Calculated properties

When tetragonal Ag2HgI4 is calculated with r²SCAN+rVV10, the silver phonon band centre is 68 cm⁻¹, the mercury phonon band centre is 59 cm⁻¹ and the iodine phonon band centre is 82 cm⁻¹.
We ran r2SCAN on NaCa3RuO6 (R-3c) and found that its sodium phonon band centre is 252 cm⁻¹, its calcium phonon band centre is 210 cm⁻¹, its ruthenium phonon band centre is 268 cm⁻¹ and its oxygen phonon band centre is 398 cm⁻¹.
When Th3P4 (I-43d) is calculated with r2SCAN, the thorium phonon band centre is 98 cm⁻¹ and the phosphorus phonon band centre is 243 cm⁻¹.
When Sr4FeRuO8 (Cmmm, no. 65) is calculated with r²SCAN+U, the strontium phonon band centre is 136 cm⁻¹, the iron phonon band centre is 256 cm⁻¹, the ruthenium phonon band centre is 274 cm⁻¹ and the oxygen phonon band centre is 373 cm⁻¹.
We ran r²SCAN+U on LaCoSeO6 (P312, no. 149) and found that its lanthanum phonon band centre is 122 cm⁻¹, its cobalt phonon band centre is 351 cm⁻¹, its selenium phonon band centre is 329 cm⁻¹ and its oxygen phonon band centre is 482 cm⁻¹.
When CuHgInTe3 (Cm, no. 8) is calculated with r²SCAN+rVV10, the phonon band center is 106 cm⁻¹, the θ_D (from mean phonon frequency) is 203 K, the widest phononic band gap is 0 cm⁻¹, the zero-point energy (ZPE) is 19.6 meV atom⁻¹ and the constant-volume specific heat (Cv, 298 K) is 0.191 kJ/(kg K).
When NiSi3P4 (I-42m, no. 121) is calculated with r2SCAN, the nickel phonon band centre is 211 cm⁻¹, the silicon phonon band centre is 344 cm⁻¹ and the phosphorus phonon band centre is 334 cm⁻¹.
When ordered Hf0.75Zr0.25O2 (P-1, no. 2) is calculated with r2SCAN, the hafnium phonon band centre is 167 cm⁻¹, the zirconium phonon band centre is 241 cm⁻¹ and the oxygen phonon band centre is 462 cm⁻¹.